Compound & Space group & Case & Method & Result \\
\hline
Ta2Zr2GeSi & P4mm & - & r2SCAN meta-GGA & lowest q = 0 optical phonon frequency ν$_{opt}$ (minus sign if imaginary) 46.14 cm^-1 \\
triclinic C$_{17}$H$_{10}$F$_{6}$N$_{2}$NiOS$_{2}$ & P$\bar{1}$ & - & r²SCAN+rVV10 & C 2p electron count per atom (filled states) 2.6; DOS-weighted average of E − E$_{VBM}$ over occupied C 2p states -5.46 eV; O 2p electron count per atom (filled states) 4.6; DOS-weighted average of E − E$_{VBM}$ over occupied O 2p states -3.74 eV; S 3p electron count per atom (filled states) 4.2; DOS-weighted average of E − E$_{VBM}$ over occupied S 3p states -2.96 eV \\
triclinic CrNpO$_{4}$(OH)$_{2}$ & P$\bar{1}$ & - & r²SCAN+U & magnetic polarization J 0.33 T \\
cubic SrIrF$_{6}$ & Fm$\bar{3}$m & 193Ir Mössbauer parameters & r2SCAN meta-GGA & δ(Ir) relative to metallic Ir -1.76 mm/s \\
monoclinic Co$_{2}$Ta$_{2}$O$_{7}$ & C2/m & - & r²SCAN+U & Ta NQCC (absolute value) 338 MHz; highest Ta NQR frequency 71.6 MHz \\
tetragonal BaMnSbF & P4/nmm & - & r2SCAN meta-GGA & Curie-Weiss temperature θ$_{CW}$ -1670 K \\
rhombohedral CsTlO$_{2}$ & R$\bar{3}$m & -2.25% biaxial strain in the (0001) plane, other dimensions held & r2SCAN meta-GGA & static relative permittivity 14.5 \\
monoclinic Cs$_{2}$Al$_{2}$As$_{2}$S & C2/m & at 8 GPa & r2SCAN meta-GGA & lowest q = 0 optical phonon frequency ν$_{opt}$ (minus sign if imaginary) 67.21 cm^-1 \\
MgPTe3 & R-3 & - & r²SCAN+rVV10 & valence-band hole effective mass within the ab plane 0.58 mₑ; m$_{h}$* (∥ c) 8.1 mₑ \\
TiAl (101) (P4/mmm) grown on Cu$_{2}$CdGeS$_{4}$ (010) (Pmn2$_{1}$) & - & - & r²SCAN+rVV10 & shortest nearest-neighbor distance across the interface 2.33 angstrom; interfacial dipole energy -0.58 eV \\
cubic SrBe$_{13}$ & Fm$\bar{3}$c & - & r2SCAN meta-GGA & ħω_max 86 meV \\
Ca5Ag2N4 & P4/ncc & - & r2SCAN meta-GGA & calculated minimum direct energy gap 0.74 eV \\